Simulation summary

r2SCAN gives La2HfVN5 in Cmc21, no. 36 a ratio of bulk modulus to shear modulus of 2.21, a longitudinal wave velocity of 5.45 km/s, a shear wave velocity of 2.90 km/s, a mean sound velocity v_m of 3.24 km/s, a Θ_D of 397 K and a κ_ph,min of 1.1 W/(m·K).
r²SCAN+rVV10 predicts that BiPoCl in P3m1, no. 156 has a volume per atom of 34 A^3/atom.
SevenNet-l3i5 (machine-learned potential) predicts that RbCrS2 in R3m (-1% biaxial strain in the (10-10) plane) has a lowest zone-center optical phonon frequency (negative if imaginary) of 78.41 1/cm.
WC gives a (110)-oriented slab of YZrZn2 (slab thickness of about 7 Å, surface indexed in the ordered cell) a density of electronic states g(E) within roughly 0.2 eV on either side of the Fermi level of 1.213 states/eV per atom.
r²SCAN + spin-orbit coupling predicts that CaSc2S4 in Pnma, no. 62 has an intrinsic Seebeck coefficient at 900 K with DOS scattering of -338 μV/K.
r²SCAN+rVV10 gives MoTe3O9 in P31c, no. 159 a ΔE_f of -1.4 eV/atom.
r2SCAN predicts that Bi6TiV2O16 in C2, no. 5 has an elastic tensor component C44 of 35.7 GPa, an elastic tensor component C55 of 41.2 GPa, an elastic tensor component C66 of 14.9 GPa, an elastic tensor component C15 of -11.9 GPa, an elastic tensor component C25 of -3.3 GPa and an elastic tensor component C35 of -7.5 GPa.
r2SCAN predicts that open-framework Si (Si24) in Cmcm, no. 63 (T/K = 600) has a median mean free path of heat carriers of 120 nm, a median speed of heat-carrying phonons of 4.4 km/s and a median lifetime of heat-carrying phonons of 26 ps.
r2SCAN gives CaAu2Ga in Pnma a calculated band gap of 0.0 eV.
r²SCAN+rVV10 gives CsSmGeS4 in P212121, no. 19 an electron DOS effective mass of 2.8 mₑ, a conduction-band effective DOS at 300 K of 1.2e+20 cm⁻³, an energy separation to the next conduction band of 0.00 eV, a hole effective mass m_h* of 0.98 mₑ, a valence band DOS mass of 2.3 mₑ and a VB effective density of states at 300 K of 8.8e+19 cm⁻³.
r²SCAN+rVV10 predicts that FrFe2S3 in Cmcm, no. 63 has a VB1–VB2 splitting in the spin channel of the VBM of 0.00 eV.
r2SCAN gives the (110) surface of Y3AlC in Pm-3m (ending in half a plane of Y over YAlC) a vacuum work function of 2.3 eV.
r2SCAN gives LaLu3Te2SeS in Pm, no. 6 an average distance between La and its 6 nearest neighbours of 3.066 Å and an average distance between Lu and its 6 nearest neighbours of 2.926 Å.
r2SCAN predicts that Cr3RhN in Pm-3m has a largest local spin moment inside an integration sphere of 2.32 Bohr magnetons.
r2SCAN predicts that ZrNbIr6 in P4/mmm has an unscreened plasma frequency of 5.25 eV, a root mean square (RMS) electron velocity on the Fermi surface of 5.91 ×10⁵ m/s, a ρ_0λ product of 11.4 ×10⁻¹⁶ Ω m², a min. plasma freq. of 5.08 eV, a max. plasma freq. of 5.33 eV and a ρ_0λ along the best axis of 11.3 ×10⁻¹⁶ Ω m².
r2SCAN gives TiMnRuSb in F-43m, no. 216 an ion-clamped dielectric constant of 26.6, a lattice contribution to the permittivity ε_latt of 30.8, a refr. index of 5.16, a birefringence magnitude of 0.000, a sub-bandgap reflectance of 0.456 and a high-frequency polarizability α_∞ of 12.4 Å³ per formula unit.
r2SCAN predicts that La2Pd4Sn3 in Cmce, no. 64 has a ρλ figure of merit along the worst transport axis of 37.3 ×10⁻¹⁶ Ω m².
r²SCAN with HSE06 band edges gives largely disordered Y3Pd on amorphous ZrO2 with 7 O/nm² between them (remark: a learned potential made the glass; doubtful) a barrier height Φ_Bp of 4.444 eV.
PBEsol gives RbTlTaSBr5 in Imm2 (remark: doubtful) a hole eff. mass (directional harmonic avg.) of 1.157 mₑ.
r²SCAN+rVV10 shifted to the HSE06 gap predicts that NaTl2GaI4 in P2/m, no. 10 has a refractive index at 589 nm for light polarized along b of 2.58, a 589 nm refractive index along an indicatrix axis inclined at 8° to a of 2.59 and a principal refractive index at 589 nm (axis nearly normal to the ab plane) of 2.63.
r2SCAN gives Gd2Ag2SeS3 in Cm, no. 8 an average electron effective mass of 0.46 mₑ.
r2SCAN gives Sr8Rh3Ag2 in Cmmm, no. 65 an average Bader volume per Sr atom of 23.8 Å^3, an average Bader volume per Rh atom of 42.5 Å^3 and an average Bader volume per Ag atom of 51.9 Å^3.
r2SCAN predicts that Nb5Ir in Cmmm, no. 65 has an elastic tensor component C11 of 319 GPa, an elastic tensor component C12 of 137 GPa, an elastic tensor component C13 of 190 GPa, an elastic tensor component C22 of 339 GPa, an elastic tensor component C23 of 142 GPa and an elastic tensor component C33 of 315 GPa.
r²SCAN+rVV10 gives MgGa2Te4 in I-42m (at 600 K) a lattice thermal conductivity along the a axis within a single 100 nm grain of 2.8 W/(m·K), a lattice thermal conductivity κ_L of an individual 100 nm crystallite along the b axis of 2.8 W/(m·K) and a lattice thermal conductivity along the c axis within a single 100 nm grain of 1.0 W/(m·K).
r²SCAN+rVV10 shifted to the HSE06 gap predicts that CsSrAlSe3 in Cmcm, no. 63 has a refractive index extrapolated to infinite wavelength of 2.07, an ion-clamped dielectric constant of 4.29, a real part of the complex refractive index at 589 nm of 2.16, a birefringence in the long-wavelength limit of 0.041, a refractive-index anisotropy at 589 nm of 0.048 and an optical absorption edge at 1 μm⁻¹ (direct transitions only) of 3.25 eV.
r²SCAN+U predicts that HgV2(P2O7)2 in P-1, no. 2 has an elastic tensor component C44 of 66.2 GPa, an elastic tensor component C55 of 55.4 GPa, an elastic tensor component C66 of 27.3 GPa, an elastic tensor component C14 of 12.7 GPa, an elastic tensor component C15 of 14.7 GPa and an elastic tensor component C16 of -21.8 GPa.
r²SCAN shifted to the HSE06 gap gives ReP2O7 in P-1, no. 2 a RI (λ = 589 nm, close to the ac-plane normal) of 1.74, a n (λ = 589 nm, E at 24° to c) of 1.77 and a 589 nm refractive index along an indicatrix axis inclined at 23° to a of 1.80.
r2SCAN predicts that La2YAu2 in P4/mbm has a width of the hyperbolic region of 0.00 eV and a ⟨ε_2^inter⟩ (800–2500 nm) of 47.
r²SCAN + spin-orbit coupling gives Ca2Ag3AsO6 in C2/m, no. 12 an intrinsic electrical conductivity divided by the relaxation time at 900 K of 0.0017 ×10¹⁸ per Ω m s.
HSE06 + spin-orbit coupling predicts that electron carriers in inverse spinel Mg2SnO4 in Imma, no. 74 has a thermopower at 600 K for a doping level of 1e+18 cm⁻³ of -440 μV/K, a thermopower at 600 K for a doping level of 1e+19 cm⁻³ of -247 μV/K and a thermopower at 600 K for a doping level of 1e+20 cm⁻³ of -89 μV/K.
r2SCAN gives Ti5CrSb2 in I4/mcm, no. 140 a shortest Cr–Cr bond length of 2.58 Å, a shortest Ti–Ti bond length of 2.58 Å, a first-neighbor distance r(Ti–Cr) of 2.65 Å and a first-neighbor distance r(Ti–Sb) of 2.74 Å.
PBEsol gives AlB2-type TiB2 in P6/mmm, no. 191 (+2.4% axial strain in the [11-20] direction) a density of electronic states g(E) within roughly 0.2 eV on either side of the Fermi level of 0.131 states/eV per atom, an energy relative to the unstrained structure of 8.827 meV/atom and a uniaxial tensile stress (negative in compression) of 14.78 GPa.